Calculated properties

Task: estimate the r²SCAN result for Sc2SbAsO6 (R3m).
Answer: lowest optical phonon frequency at Γ (imaginary shown as negative) 75.98 cm-1, one-third of the trace of the high-frequency dielectric tensor 4.036, direction-averaged n(0) 2.009 and birefringence (n_e − n_o) -0.117

Q: What does the study of a defect (r2SCAN+rVV10, along one configuration coordinate) give for In on the Sn site (In(Sn)) in YSnI5 (C2/m)?
A: The acceptor-related photoluminescence bandwidth (room temperature) is 0.40 eV and the defect Huang-Rhys factor S is 42.1.

Task: estimate the r²SCAN result for Ba8Sr3CaW4O24 (P-1).
Answer: electron occupation of the 5p subshell per barium atom 5.9, occupied Ba 5p band center relative to the valence band maximum -10.71 eV, electron occupation of the 5d subshell per tungsten atom 3.0, occupied W 5d band center relative to the valence band maximum -3.72 eV, electron occupation of the 2p subshell per oxygen atom 5.1 and occupied O 2p band center relative to the valence band maximum -1.70 eV

Task: estimate the r²SCAN result for ScTa4Ru5 (P4/mmm).
Answer: theoretical density 13.3 g/cm³

Task: estimate the r2SCAN+U result for Sr6ScCr(BO3)6 (R-3) (at a temperature of 300 K).
Answer: force from third-order IFCs as % of that from second-order IFCs at classical thermal displacements 14, four-phonon percentage of the total scattering rate of heat-carrying phonons 6 and percentage of κ_lat carried by phonon coherences 14

Task: estimate the SevenNet-l3i5 (machine-learned potential) result for Ag3Sn4 (R-3m).
Answer: lowest optical phonon frequency at Γ (imaginary shown as negative) 38.58 cm-1

Q: What does HSE06 give for Cs5S3 (I4/m)?
A: The calculated smallest direct band-gap energy E_g,dir is 2.43 eV and the calculated band gap in the presence of spin-orbit coupling is 2.42 eV.

Q: What does r2SCAN+rVV10 give for Ba5InBr5 (C2/m)?
A: The Ba-5d N(E_F) per eV per Ba atom is 0.34, the In-5s N(E_F) per eV per In atom is 0.004, the In-5p N(E_F) per eV per In atom is 0.44 and the Br-4p N(E_F) per eV per Br atom is 0.009.

Task: estimate the r2SCAN+U result for Na5Cr(PO4)2F2 (P-3).
Answer: T_Curie 2.1 K, mean-field ordering temperature 4.5 K, θ_CW 4.5 K, magnon bandwidth 1.2 meV, magnon stiffness 1.6 meV Å² and exchange stiffness A 0.01 pJ/m

Task: estimate the rMS-RPBEl result for FeSnPb (Ima2) (no spin).
Answer: density of states N(E) averaged over approximately E_F ± 0.4 eV 1.233 states/eV per atom

Task: estimate the HSE06 result for Ti5Ir (Cmmm).
Answer: calculated band-gap energy 0.0 eV

Q: What does r2SCAN + spin-orbit coupling give for valence-band holes in Ta3O6N (Cm)?
A: The thermoelectric power (TEP) at 900 K with doping of 1e+18 per cubic centimetre is 740 μV/K, the thermoelectric power (TEP) at 900 K with doping of 1e+19 per cubic centimetre is 542 μV/K, the thermoelectric power (TEP) at 900 K with doping of 1e+20 per cubic centimetre is 343 μV/K and the thermoelectric power (TEP) at 900 K with doping of 1e+21 per cubic centimetre is 143 μV/K.

Q: What does r²SCAN give for EuZn2P2 (P-3m1)?
A: The B/G is 1.53, the speed of sound (longitudinal) is 4.80 km s⁻¹, the transverse sound velocity is 2.84 km s⁻¹, the mean sound speed is 3.15 km s⁻¹, the Debye characteristic temperature is 347 K and the minimum lattice thermal conductivity κ_min is 0.80 W/m-K.

Q: What does r2SCAN+U give for K2Co(H2P2O7)2·2H2O (P-1) (remark: without LO-TO splitting)?
A: The ω_max(Γ) is 3419 cm-1.

Q: What does r2SCAN+U give for manganese tetrafluoride (I41/a)?
A: The d_NN(Mn–F) is 1.70 Å.

Q: What does r²SCAN give for indium phosphate (I-4)?
A: The effective mass of electrons is 0.62 m0.